Simulation summary

compound; space group; method; result
Pd-Cu compound Pd13Cu3; Amm2, orthorhombic; r²SCAN; "E_above_hull 12 meV atom⁻¹; energy of cohesion 4.10 eV atom⁻¹; Fermi-level density of states 1.27 per eV per atom; γ_bare 47.8 mJ/(mol K²); ρ 11.37 g cm⁻³"
Mg-Ga-Al compound Mg3Ga2Al3; P63/mmc, hexagonal; r²SCAN; "E_above_hull 81 meV atom⁻¹; energy of cohesion 2.72 eV atom⁻¹; Fermi-level density of states 0.23 per eV per atom; γ_bare 4.40 mJ/(mol K²); ρ 3.16 g cm⁻³"
cesium silver magnesium bromide (Cs3Ag2MgBr9); P-3m1, trigonal; r²SCAN+rVV10; "E_above_hull 39 meV atom⁻¹; energy of cohesion 2.92 eV atom⁻¹; Fermi-level density of states 0.21 per eV per atom; γ_bare 7.5 mJ/(mol K²); ρ 4.85 g cm⁻³"
PtCuGa2; P-1; r²SCAN; "E_above_hull 112 meV atom⁻¹; energy of cohesion 4.17 eV atom⁻¹; Fermi-level density of states 0.28 per eV per atom; γ_bare 2.60 mJ/(mol K²); ρ 10.73 g cm⁻³; heat of formation with spin-orbit effects included -0.347 eV atom⁻¹"